Simulation summary

formula  symmetry  method  heat capacity at constant pressure at 300 K by PBEsol [J/(mol K)]
Mg3CuAl3Si2  P-62m  PBEsol, quasi-harmonic to first order, at constant pressure  210.6
Bi3Zr5Sb  P6_3/mcm  PBEsol, quasi-harmonic to first order, at constant pressure, with the electrons' part, if any  225.9